Computed values

RbK2GaSb2 (Ibam) by r2SCAN+rVV10 => first-neighbor distance r(Ga–Sb) 2.75 Å, first-neighbor distance r(K–Sb) 3.41 Å, smallest rubidium–rubidium separation d_min 3.64 Å
Na2NiBeGa4As3 (R3m) by r²SCAN => volume per atom 19.3 Å^3/atom